1. LaSi/Si (110) Schottky contact, with interfacial In: r²SCAN with HSE06 band edges (remark: this method failed its lab check) barrier height Φ_Bn 0.40 eV, barrier height Φ_Bp 0.72 eV
2. CaLaPdZn (Amm2): r2SCAN shear modulus μ 13.7 GPa, tensile modulus 37.6 GPa, Poisson ratio 0.37, D_calc 5.66 g/cm^3, bulk modulus B 47.9 GPa, universal elastic anisotropy index 2.1